When tetragonal CaWO4 (No. 88) is calculated with PET-MAD-S 1.6 (machine-learned potential), the unit cell volume is 312.7 Å³, the number of formula units Z is 4 and the volume per atom is 13.03 Å³.
When monoclinic Sn2GeSi (No. 6) is calculated with SevenNet-0 (machine-learned potential), the unit cell volume is 345.2 Å³, the number of formula units Z is 3 and the volume per atom is 28.77 Å³.
We ran r2SCAN meta-GGA on orthorhombic Ta3Si (No. 63) and found that its unit cell volume (16 atoms) is 269.9 Å³ and its volume per atom is 16.87 Å³.
When rhombohedral NaNbO2 (No. 166) is calculated with PW91, the unit cell volume (hexagonal axes) is 135.5 Å³ and the number of atoms in the cell is 12.